Calculated properties

rhombohedral Sc₄Ru₂CuAl (space group R3̄m, rhombohedral) was studied in r2SCAN meta-GGA, where its unscreened free-carrier plasma energy ħω_p equals 4.30 eV, its minimum unscreened ħω_p over polarizations equals 4.14 eV, its first (lowest) plasmon energy equals 13.86 eV, its opaque-surface solar absorptance α_sol equals 45 %, its light transmittance τv of a 10 nm layer equals 27 % and its bandwidth of hyperbolic dispersion equals 0.00 eV.
orthorhombic NiIr₃ (space group Cmmm, orthorhombic) was studied in r2SCAN meta-GGA, where its unscreened free-carrier plasma energy ħω_p equals 7.89 eV, its minimum unscreened ħω_p over polarizations equals 7.47 eV, its plasmonic figure of merit −ε′/ε″ at 633 nm equals 0.73, its opaque-surface solar absorptance α_sol equals 22 %, its light transmittance τv of a 10 nm layer equals 12 % and its bandwidth of hyperbolic dispersion equals 0.00 eV.